Computed values

We ran vdW-DF2 on α-nickel sulphide (P6₃/mmc, No. 194) and found that its ΔE_f is -0.28 eV per atom. Experiment gives NiS (P63/mmc) a formation enthalpy of -92.8 kJ/mol (NiAs type, 298 K).